At the rev-vdW-DF2 level, SrNF [P-3m1] shows a calculated smallest direct gap of 0.98 eV. At the r2SCAN+rVV10 level, ThIr₃ [R-3m] shows a V/N of 18 A^3/atom. At the PBEsol level, RbKH₂ [P4/mmm] shows a calculated density of 2.177 g/cc, a nearest-neighbor distance averaged over all atoms of 2.889 Å, an average distance from K to its 6 nearest neighbors of 2.890 Å and an average distance from Rb to its 6 nearest neighbors of 2.890 Å. At the PBE level, NdCuPdO4 [C2/c] shows a calculated density of 7.24 g/cc, a formation energy with respect to competing phases of -13 meV atom⁻¹ and a D(E_F) of 0.34 per eV per atom.